Re$_{7}$Fe in Fm$\bar{3}$m | PBEsol+DMFT | electronic heat capacity coefficient γ 19.448 mJ/(mol K²)
Hf$_{2}$CrZn in P4/mmm | PBEsol+DMFT | electronic heat capacity coefficient γ 11.184 mJ/(mol K²)
VSn$_{3}$S$_{5}$Se$_{3}$ in Cm | PBEsol+DMFT | electronic heat capacity coefficient γ 47.18 mJ/(mol K²)
(110)-oriented Co$_{5}$Si surface in P4/mmm, film thickness 3.6 Å | PBEsol+DMFT | electronic heat capacity coefficient γ 195.48 mJ/(mol K²)